DFT results

Compound	Space group	Case	Functional	Remark	Result
Ba12Ag6N	#148	-	r2SCAN meta-GGA	-	shortest Ba–N bond length 2.81 Å; shortest Ba–Ag bond length 3.25 Å
CsTmS2	#166	point defect H_{i}	HSE06 hybrid DFT	4f levels left out	transition level ε(+/−) measured from the VBM 2.07 eV; transition level ε(+/−) measured down from the CBM 0.94 eV
WNi8	#139	-	r2SCAN+rVV10	-	formation enthalpy -0.02 eV per atom
MgPdAgGa	#216	-	r2SCAN meta-GGA	-	DOS at the Fermi level 0.29 per eV per atom
TiCo6Pt5	#65	in the unit cell of TiCo6Al5	DFT (PBEsol)	-	density of states within about 0.4 eV of the Fermi energy 1.444 states/eV per atom; DOS spin polarization near EF -52.18 %; max. atomic spin moment ms 1.447 Bohr magnetons
RaLaNiRuO6	#82	-	r2SCAN+U	-	main component Vzz of the EFG tensor at Ra -12.5 ×10²¹ V/m²; Ra-site field-gradient asymmetry parameter 0.10; main component Vzz of the EFG tensor at La -11.8 ×10²¹ V/m²; La-site field-gradient asymmetry parameter 0.11; absolute value of the nuclear quadrupole coupling constant of lanthanum 58.5 MHz; highest nuclear quadrupole resonance frequency of lanthanum 12.5 MHz
FeV3O8	#8	-	r2SCAN+U	-	largest sphere-integrated spin magnetic moment 3.88 Bohr magnetons
CdInAsS	#160	-	r2SCAN+D4	-	computed band-gap energy 0.52 eV
Ba5Sb4(201) [Cmce] with a TiGe2(010) [Fddd] overlayer	-	-	r2SCAN+rVV10	this method failed a lab check: work of separation	ideal work of separation (W_sep) 1.20 J m⁻²
Rh3IrPt4	#139	-	r2SCAN meta-GGA	-	volume per atom 14.6 Å³ per atom
Re2Co21B6	Fm-3m	-	r2SCAN meta-GGA	-	C_abs/V of a small sphere in water (400–700 nm) 12 μm²/μm³; C_abs/V of a small sphere in water (700–1350 nm) 3.5 μm²/μm³
Zr3O3N2	#63	p-type conduction	r2SCAN + SOC	-	thermopower at 900 K for a doping level of 1e+18 cm⁻³ 822 uV/K; thermopower at 900 K for a doping level of 1e+19 cm⁻³ 624 uV/K; thermopower at 900 K for a doping level of 1e+20 cm⁻³ 426 uV/K; thermopower at 900 K for a doping level of 1e+21 cm⁻³ 232 uV/K